{"compound": "HgC₄N₂H₄Br₂", "space_group": "C2/m", "system": "neutral nitrogen vacancy, supercell of 26 atoms", "method": "M05-2X", "calculated gap between filled and empty levels [eV]": 4.702, "net spin moment of the cell [μB]": 1, "largest spin moment on one atom [μB]": 0.255}
{"compound": "Cs₂LiSmBr₆", "space_group": "Fm3̄m", "method": "HSE06", "remark": "4f levels left out", "calculated least direct gap [eV]": 5.19}
{"compound": "Al2Ga2SbAs3", "space_group": "Pmm2", "method": "HSE06", "volume [Å³ per atom]": 24.4}
{"compound": "4H-silicon carbide", "space_group": "P6₃mc", "system": "cadmium substituting for carbon, on the 2b lattice site, (x, y, z) = (1/3, 2/3, 0.44)", "method": "r2SCAN with HSE06 band edges", "remark": "further charges may be stable", "emission width at 300 K (electron capture at charge +2) [eV]": 0.32}
{"compound": "digallium tritelluride", "space_group": "I4₁md", "method": "r²SCAN", "remark": "without LO-TO splitting", "highest zone-center phonon frequency [cm⁻¹]": 254}
{"compound": "KInBr₃", "space_group": "R3", "method": "PBEsol", "static dielectric constant": 11.6}
{"compound": "Mg₂ZrIn₃", "space_group": "Cmmm", "method": "r²SCAN", "electrons per atom (filled shells, Zr 4d)": 3.4, "band centre from the Fermi level (filled shells, Zr 4d) [eV]": -1.70, "electrons per atom (filled shells, In 5s)": 1.2, "band centre from the Fermi level (filled shells, In 5s) [eV]": -5.93, "electrons per atom (filled shells, In 5p)": 2.6, "band centre from the Fermi level (filled shells, In 5p) [eV]": -3.02}
{"compound": "RbZnInBr₄", "space_group": "P2₁/m", "method": "r2SCAN+rVV10", "formation energy [eV per atom]": -1.23}
{"compound": "Pd₃Au₈", "space_group": "C2/m", "method": "r²SCAN", "resistivity times mean free path along worst axis [×10⁻¹⁶ Ω m²]": 14.9}
{"compound": "cubic scandium(III) oxide", "space_group": "Ia3̄", "system": "pair made of zirconium substituting for scandium and the hydrogen interstitial", "method": "HSE06", "metastable transition level above valence band (-1/-2) [eV]": 5.37, "metastable transition level below conduction band (-1/-2) [eV]": 0.33}
{"compound": "γ-GaSe", "space_group": "R3m", "system": "Au substituting for Ga (site 1 of 2), 1 in 14", "method": "rVV10", "calculated gap between filled and empty levels [eV]": 0.000}
{"compound": "Pu₂TeI₂", "space_group": "R3̄m", "method": "HSE06", "calculated gap of one spin [eV]": 3.14}
{"compound": "Cs2PbMnBr6", "space_group": "P-3m1", "method": "HSE06", "sizes of the largest moments within atomic spheres (Mn) [μB]": 4.57}
{"compound": "ZnPtF₆", "space_group": "R3̄", "system": "p-type transport", "method": "r2SCAN+SOC", "remark": "The holes are so heavy that they may hop rather than move in bands, which the calculation assumes", "Seebeck coefficient at 900 K (doping 1e+18 per cm³) [μV/K]": 860, "Seebeck coefficient at 900 K (doping 1e+19 per cm³) [μV/K]": 662, "Seebeck coefficient at 900 K (doping 1e+20 per cm³) [μV/K]": 463, "Seebeck coefficient at 900 K (doping 1e+21 per cm³) [μV/K]": 261}
{"compound": "KRhVS₃", "space_group": "P2₁/m", "method": "r²SCAN", "mean electron effective mass [electron masses]": 4.70}
{"compound": "Bi₃In₄S₁₀", "space_group": "P1̄", "system": "nitrogen substituting for sulfur, crystallographic site 2i, (x, y, z) = (0.37, 0.52, 0.9)", "method": "r2SCAN with HSE06 band edges", "transition level above valence band (+3/-1) [eV]": 0.55, "transition level below conduction band (+3/-1) [eV]": 1.03}
{"compound": "La₆NiGa₂", "space_group": "P6̄2m", "method": "r²SCAN", "field gradient Vzz (Ni) [×10²¹ V/m²]": 7.12, "field gradient's asymmetry (Ni)": 0.00, "quadrupole coupling size (Ni) [MHz]": 27.9, "highest NQR line (Ni) [MHz]": 13.9, "field gradient Vzz (Ga) [×10²¹ V/m²]": 5.96, "field gradient's asymmetry (Ga)": 0.00}
{"compound": "LaPdIrGe₂", "space_group": "I4̄m2", "method": "SevenNet-0 (machine-learned potential)", "lowest optical phonon at the zone centre (negative if imaginary) [cm⁻¹]": 41.79}
{"compound": "ScTiNiSi₂", "space_group": "C2/m", "method": "r²SCAN", "interband ε2 (0.5 eV)": 42, "interband ε2 (0.75 eV)": 40, "interband ε2 (1 eV)": 33, "interband ε2 (1.25 eV)": 20, "interband ε2 (1.5 eV)": 19, "interband ε2 (2 eV)": 20}
{"compound": "HfSeBr₂", "space_group": "R3m", "method": "RPA@r2SCAN", "formation energy [eV per atom]": -0.97}
{"compound": "C₀.₅₅H₀.₄₅ glass (ρ = 2.090 g/cm³)", "method": "r2SCAN+rVV10", "remark": "a learned potential made the glass; the glass is under strong stress", "Cahill-Pohl minimum thermal conductivity at 300 K [W/(m K)]": 2.1, "Cahill-Pohl minimum thermal conductivity at high temperature [W/(m K)]": 4.3, "longitudinal speed of sound [km/s]": 11.6, "transverse speed of sound [km/s]": 6.28}
{"compound": "TlI2Br6", "space_group": "C2/c", "method": "r2SCAN+rVV10", "states at the Fermi level per eV per atom of its element (Tl 6s)": 0.002, "states at the Fermi level per eV per atom of its element (Tl 6p)": 0.003, "states at the Fermi level per eV per atom of its element (I 5p)": 0.77, "states at the Fermi level per eV per atom of its element (Br 4p)": 0.23}
{"compound": "Sr2Ag2Sn3", "space_group": "Cmcm", "method": "r²SCAN", "unscreened plasma energy of free electrons [eV]": 3.32, "least unscreened plasma energy over polarisations [eV]": 2.57, "lowest plasmon [eV]": 11.49, "sunlight absorbed by an opaque piece [%]": 51, "daylight through a 10 nm film [%]": 22, "width of hyperbolic range [eV]": 0.00}
{"compound": "CaMgMnF₆(101̄2) surface", "space_group": "P3̄1c", "system": "top layer F, then F and F, from the bulk band edges", "method": "HSE06", "surface ionization energy [eV]": 7.90}